First-principles data

HSE gives CuBi2F8 (space group C2/m) (remark: another spin order may be lower) a net magnetisation per formula unit of 1.00 μ_B. GGA-PBEsol predicts that PbTi2ZrO6 (space group P4/mmm) (remark: another spin order may be lower) has a net moment of 1.22 μB/formula unit. r²SCAN predicts that Fe$_8$Ni$_{12}$Al$_3$B$_6$ (space group Fm$\bar{3}$m) has a magnetic moment of 21.11 μB/formula unit. r²SCAN gives Be3BN3 (space group R3c) a total spin moment of 0.00 μB per formula unit.